Q: What does DFT-r2SCAN give for Sr$_{2}$Pt$_{4}$Si$_{2}$As [I-4m2]?
A: The optical reflectivity R at 450 nm is 39 %, the optical reflectivity R at 550 nm is 50 %, the optical reflectivity R at 633 nm is 53 % and the optical reflectivity R at 650 nm is 53 %.